DFT results

Task: estimate the r²SCAN+rVV10 result for recoil-free γ-ray resonance absorption by antimony-121 in Au₂Sb₃Xe₂F₁₉ (space group P-1).
Answer: ⟨δ⟩ relative to InSb 9.72 mm/s

Q: What does r²SCAN give for the 121Sb Mössbauer spectrum of MnNiSb6 (space group C2/m)?
A: The ⟨δ⟩ relative to InSb is -1.42 mm/s.